Computed values

AlGa2BN4 (space group P-6m2) was studied in rev-vdW-DF2, where its volume of the unit cell (Z = 1) equals 113.5 Å³.

Within r²SCAN, Ir2Ta (space group P2/m) is found to have a volume of the unit cell (6 atoms) of 91.30 Å³ and a volume per atom of 15.22 Å³.

CuC12As4N12F31 (space group P1) was studied in HSE06+D3, where its volume of the unit cell equals 862.2 Å³ and its number of formula units Z equals 1.

Within HSE, Ta2Si3C5 (space group P3m1) is found to have a volume of the unit cell of 118.5 Å³ and a number of atoms in the cell of 10.

Ga3AgLa2 (space group Cm) was studied in SG4, where its volume of the unit cell equals 267.2 Å³ and its number of atoms in the cell equals 12.

Within r²SCAN+U, CaCr3P4O14 (space group P21/c) is found to have a volume of the unit cell of 517.0 Å³, a number of atoms in the cell of 44 and a volume per atom of 11.75 Å³.

Within r²SCAN, VTa2N3 (space group P-62m) is found to have a volume of the unit cell of 64.92 Å³, a number of formula units Z of 1 and a volume per atom of 10.82 Å³.

Within PET-OMAD-S (machine-learned potential), ZrCuZn2 (space group F-43m) is found to have a volume of the unit cell (Z = 4) of 239.0 Å³ and a volume per atom of 14.94 Å³.

Within TPSS, MgSiN2 (magnesium silicon nitride) (space group Cm) is found to have a volume of the unit cell of 172.3 Å³ and a number of formula units Z of 4.

CoSc2Ge2 (space group C2/m) was studied in GGA-PBE, where its volume of the unit cell (20 atoms) equals 343.4 Å³.

EuZn7Ni8C32N32 (space group C2) was studied in r²SCAN, where its volume of the unit cell equals 2746 Å³, its number of formula units Z equals 2 and its volume per atom equals 17.16 Å³.

Within r²SCAN, NaReO4 (sodium rhenate(VII)) (space group Cmcm) is found to have a volume of the unit cell of 391.0 Å³ and a number of atoms in the cell of 24.